Crystal  Space group  System  Theory  Remark  Result
AgCuAuI2Br2  Aem2  -  GFN1-xTB (tight binding)  doubtful: it relaxed to a cell whose proportions differ from the given one's by over 8%  polycrystalline longitudinal sound velocity 2.107 km/s; shear sound speed (polycrystalline) 1.067 km/s; θD^el 112.4 K
Zr2SeS3  C2/m  electrons  r²SCAN + spin-orbit coupling  The undoped crystal's own electrons and holes change the coefficient by 10 μV/K or more up to 10¹⁸ per cm³ at 900 K, and the second set's often at heavier doping and lower temperature too. Those values hang on the gap, and on giving electrons and holes the same relaxation time. r2SCAN usually makes a gap too narrow. HSE06 gives these bands a gap of 1.26 eV  maximum power factor divided by relaxation time at 300 K 15 ×10¹⁰ W/(m K² s); maximum power factor divided by relaxation time at 600 K 37 ×10¹⁰ W/(m K² s); maximum power factor divided by relaxation time at 900 K 58 ×10¹⁰ W/(m K² s)
BaAl2GeO6  R-3  -  DFT (r2SCAN)  -  electron effective mass 0.56 mₑ
CsRb2Mn3Cl9  R-3m  -  r²SCAN+U+rVV10 shifted to the HSE06 gap  -  direct absorption onset at α = 1 μm⁻¹ 5.29 eV; calculated onset–gap separation (E_onset − E_gap) 0.00 eV; direct absorption onset at α = 10 μm⁻¹ 6.03 eV; absorption coefficient at 589 nm from direct transitions 0.00 per μm; ideal PCE at 0.5 μm absorber thickness (direct transitions only) 0.0 %
Ta3W2Mo  Cmmm  -  DFT (r2SCAN)  -  interband part of Im ε(ω) at a photon energy of 0.5 eV 31; interband part of Im ε(ω) at a photon energy of 0.75 eV 25; interband part of Im ε(ω) at a photon energy of 1 eV 24; interband part of Im ε(ω) at a photon energy of 1.25 eV 23; interband part of Im ε(ω) at a photon energy of 1.5 eV 24; interband part of Im ε(ω) at a photon energy of 2 eV 15
Ni5Pt  Amm2  -  DFT (r2SCAN)  -  magnetic moment per atom 0.69 μB per atom
TiSiO4  Cmmm  -  DFT (r2SCAN)  -  cell volume per atom 9.1 Å^3/atom
Sc2ReB6  Pbam  -  DFT (r2SCAN)  -  calculated energy gap including spin-orbit interaction 0.00 eV
In3Te4Br  Pna21  -  r²SCAN+rVV10  -  magnetic moment per atom 0.00 μB per atom
Co4Cu  I4/m  -  DFT (r2SCAN)  -  interband part of Im ε(ω) at a photon energy of 3 eV 14; interband part of Im ε(ω) at a photon energy of 5 eV 4.9
P63mc InN(11-20) on P63/mmc AgCoO2(10-10)  -  -  r²SCAN+rVV10 with HSE06 band edges  -  ΔEv (InN relative to AgCoO2) 0.44 eV; ΔEc (InN relative to AgCoO2) -1.67 eV
Ba2GdNbO6  I4/m  -  revPBE+D3  -  μ_spin(Gd) 6.77 μ_B